Calculated properties

## Co3NiSi8 (Pm-3m)
DFT-PBEsol results
cell volume V: 150.9 Å³
number of atoms in the cell: 12

## LT-ZrMo2O8
r²SCAN+SOC results
cell volume V: 398.8 Å³
number of formula units Z: 2

## ordered In0.6Ga0.2Al0.2Sb (Imm2)
DFT-r2SCAN results
cell volume V: 654.3 Å³
number of atoms in the cell: 20

## VSn2S5Se (Cm)
rVV10 results
cell volume V (18 atoms): 410.9 Å³

## Pt2Sn (I4/mmm)
DFT-r2SCAN results
cell volume V: 115.6 Å³
number of formula units Z: 2

## ordered Ta0.5Nb0.5Pt (C2/m)
PET-MAD-S 1.6 (machine-learned potential) results
cell volume V (16 atoms): 259.4 Å³

## Fr2Co3S4 (Ibam)
r²SCAN+rVV10 results
cell volume V (Z = 4): 889.9 Å³
volume per atom: 24.72 Å³

## Sc3Zn (Immm)
DFT-r2SCAN results
cell volume V: 172.3 Å³
number of atoms in the cell: 8

## Nb5W2 (R-3m)
DFT-HSE06 results
cell volume V (hexagonal axes, 21 atoms): 360.0 Å³
volume per atom: 17.14 Å³

## ordered Cd0.5Hg0.5O (Pmmn)
r²SCAN+D3(BJ) results
cell volume V: 109.6 Å³
number of atoms in the cell: 8
volume per atom: 13.70 Å³

## BaZnAl3 (I4mm)
MS-PBEl results
cell volume V (10 atoms): 228.8 Å³
volume per atom: 22.88 Å³

## HfPtPdCu (I-4m2)
PET-MAD-S 1.6 (machine-learned potential) results
cell volume V: 122.0 Å³
number of atoms in the cell: 8

## CsPbInBr6 (P312)
DFT-r2SCAN results
cell volume V: 386.0 Å³
number of atoms in the cell: 9
volume per atom: 42.89 Å³

## WTeO6 (Fm-3m)
DFT-PBEsol results
cell volume V (Z = 4): 433.8 Å³

## MnPtPd2Ni4 (Pmmm)
DFT-PBE results
cell volume V: 104.2 Å³
number of atoms in the cell: 8

## Mg2Pd3Zn (P4/mmm)
HSE12 results
cell volume V: 91.14 Å³
number of formula units Z: 1

## TaZnAl2 (P4/mmm)
DFT-r2SCAN results
cell volume V (4 atoms): 60.94 Å³

## Cs2KCr3Te6 (C2/m)
DFT-PBEsol results
cell volume V: 727.2 Å³
number of formula units Z: 2

## NaLiSrSe2 (P3m1)
DFT-PBEsol results
cell volume V (Z = 1): 125.7 Å³

## Ga3Al4As6Sb (Imm2)
PET-MAD-S 1.6 (machine-learned potential) results
cell volume V (Z = 2): 664.3 Å³

## Ta4NbC5 (C2/m)
DFT-PBE results
cell volume V: 224.5 Å³
number of formula units Z: 2
volume per atom: 11.22 Å³

## Ba4MgAu (P21/m)
DFT-r2SCAN results
cell volume V (Z = 2): 554.4 Å³
volume per atom: 46.20 Å³

## TiMo2 (I4/mmm)
DFT-PBEsol results
cell volume V: 91.94 Å³
number of formula units Z: 2
volume per atom: 15.32 Å³

## Ti (P6/mmm)
DFT-PBEsol results
cell volume V: 49.42 Å³
number of atoms in the cell: 3